DFT results

Within r²SCAN, garnet-type Ga2Ca3Ge3O12 is found to have a molar heat capacity at constant volume at 50 K of 34 J/(mol K), a molar heat capacity at constant volume at 100 K of 134 J/(mol K), a molar heat capacity at constant volume at 200 K of 288 J/(mol K), a molar heat capacity at constant volume at 298 K of 370 J/(mol K), a molar heat capacity at constant volume at 600 K of 458 J/(mol K) and a molar heat capacity at constant volume at 1000 K of 484 J/(mol K).

Within PBEsol+DMFT, MoNi3Cu4 in P-4m2 is found to have a Sommerfeld coefficient γ of 42.584 mJ/(mol K²).

Within PBEsol+DMFT, WNb in Cmmm, orthorhombic is found to have a Sommerfeld coefficient γ of 2.894 mJ/(mol K²).

Ga6AgSc in Cmmm, orthorhombic was studied in r²SCAN, where its energy above the convex hull equals 127 meV/atom, its atomisation energy per atom equals 3.12 eV atom⁻¹, its DOS at EF equals 0.38 per eV per atom, its unrenormalised electronic heat capacity coefficient equals 7.12 mJ/(mol K²) and its mass density equals 6.66 g/cc.